Computed values

1. La8NiAl2 [C2/m]: r²SCAN E_hull 20 meV per atom, cohesive energy E_c 4.16 eV atom⁻¹, DOS(E_F) 0.96 per eV per atom, bare Sommerfeld coefficient 24.9 mJ/(mol K²), crystallographic density D_x 6.16 g cm⁻³
2. AuPdZr4 [P4/mmm]: r²SCAN E_hull 4 meV per atom, cohesive energy E_c 5.52 eV atom⁻¹, DOS(E_F) 0.55 per eV per atom, bare Sommerfeld coefficient 7.80 mJ/(mol K²), crystallographic density D_x 8.98 g cm⁻³, formation energy with SOC -0.481 eV atom⁻¹